compound; space group; theory; γ [mJ/(mol K²)]
hexagonal AlTiMo3N6; P6322; PBEsol with the coupling to phonons; 19.99